Simulation summary

C10H9NO5S (space group No. 2)
functional: r²SCAN+rVV10
electrons per atom (filled shells, N 2p): 3.7
band centre from the valence band top (filled shells, N 2p): -5.06 eV
electrons per atom (filled shells, S 3p): 1.7
band centre from the valence band top (filled shells, S 3p): -7.11 eV

antiperovskite Ca3PbO
functional: r²SCAN
electrons per atom (filled shells, Pb 6s): 1.7
band centre from the valence band top (filled shells, Pb 6s): -8.63 eV
electrons per atom (filled shells, Pb 6p): 4.5
band centre from the valence band top (filled shells, Pb 6p): -1.75 eV
electrons per atom (filled shells, O 2p): 5.4
band centre from the valence band top (filled shells, O 2p): -5.05 eV